DFT results

HISS run on LaRuGe (P4/nmm) finished: cell volume = 132.7 Å³, number of formula units Z = 2, volume per atom = 22.11 Å³
r2SCAN+U run on K2PuF6 (Immm, #71) finished: cell volume = 303.1 Å³, number of formula units Z = 2, volume per atom = 16.84 Å³
r²SCAN run on Fe5Si3 (P63/mcm, #193) finished: cell volume = 182.7 Å³, number of atoms in the cell = 16
r²SCAN run on Ni3Ga2Al (P-6m2, #187) finished: cell volume (6 atoms) = 82.92 Å³
r²SCAN run on TiTaTc2 (Fm-3m, #225) finished: cell volume = 245.9 Å³, number of formula units Z = 4
optB88-vdW run on Cs2Hg3Sn2S8 (P-1, #2) finished: cell volume = 457.4 Å³, number of atoms in the cell = 15, volume per atom = 30.49 Å³
GGA-PBEsol run on Ba3SrSi4N8 (Cm, #8) finished: cell volume = 473.8 Å³, number of formula units Z = 2, volume per atom = 14.81 Å³
GGA-PBE run on delta-WN (P-6m2) finished: cell volume (2 atoms) = 20.75 Å³
PET-MAD-S 1.6 (machine-learned potential) run on HfZrSe4 (P-4m2, #115) finished: cell volume = 145.4 Å³, number of formula units Z = 1, volume per atom = 24.23 Å³
GGA-PBE run on Ge2SiN4 (P21/m) finished: cell volume (Z = 2) = 167.5 Å³
PET-OMat-S (machine-learned potential) run on LiFe2ZnAs2 (Pmma, #51) finished: cell volume (Z = 2) = 173.2 Å³, volume per atom = 14.43 Å³
GGA-PBEsol run on CoCu3Al6 (P3m1) finished: cell volume (Z = 1) = 141.5 Å³, volume per atom = 14.15 Å³
r²SCAN run on Ta5V2 (R-3m, #166) finished: cell volume (hexagonal axes) = 352.4 Å³, number of formula units Z = 3, volume per atom = 16.78 Å³
r²SCAN run on TlBi2CuS4 (Cmc21, #36) finished: cell volume (32 atoms) = 801.9 Å³
PET-OMat-S (machine-learned potential) run on MgCd4S2Se3 (R3m, #160) finished: cell volume (hexagonal axes) = 831.9 Å³, number of formula units Z = 3
r2SCAN+rVV10 run on PtWCl6 (C2/m, #12) finished: cell volume = 776.0 Å³, number of atoms in the cell = 32